Simulation summary

La5Co2Ag in I4/mcm by r2SCAN -> unit cell volume (32 atoms) 879.4 Å³
tetragonal Al3GaSr in No. 119 by PET-OMat-S (machine-learned potential) -> unit cell volume 223.4 Å³, number of atoms in the cell 10, volume per atom 22.34 Å³